First-principles data

Al₂BaBi₂O₇ (R32), +1.5% (0001) biaxial strain
functional: HSE06
lowest q = 0 optical phonon frequency ν_opt (minus sign if imaginary): 33.68 cm^-1

Cr₂NiO₆Ti (R3)
functional: HSE06
volume per atom: 9.8 A^3/atom

MgNV₃ (Pm3̄m)
functional: N12
lowest q = 0 optical phonon frequency ν_opt (minus sign if imaginary): 107.8 cm^-1

Ba₂SSe (I4₁/amd)
functional: r2SCAN+rVV10 shifted to the HSE06 gap
RI (long-wavelength limit): 2.15
high-frequency dielectric constant: 4.61
index of refraction n for 589 nm light: 2.26
long-wavelength birefringence: 0.000
double refraction for 589 nm light: 0.000
Abbe number V_d: 12